Computed values

| Formula | Space group | Theory | Result |
|---|---|---|---|
| Pd3Al | Pm-3m | PET-MAD-S 1.6 (machine-learned potential) | conventional cell volume 58.25 Å³; number of atoms in the cell 4 |
| Cu2ZnTiS2Se2 | Fmm2 | LDA | unit cell volume (Z = 4) 628.5 Å³ |